{"formula": "ZrO₂(110) [P2₁/c]/TiN(100) [Fm-3m]", "xc": "r2SCAN+rVV10", "remark": "this method missed its lab check", "film material's bulk static relative permittivity normal to the interface": 21.6, "optical dielectric constant of the film's bulk crystal along the film normal": 5.01}